Computed values

Q: What does GGA-PBEsol give for Cu3AsS2Se2 in Fmm2?
A: The unit-cell volume (Z = 4) is 620.3 Å³.

Task: estimate the r²SCAN result for Zn2SSe in Pmn21.
Answer: unit-cell volume 168.9 Å³, number of atoms in the cell 8 and volume per atom 21.12 Å³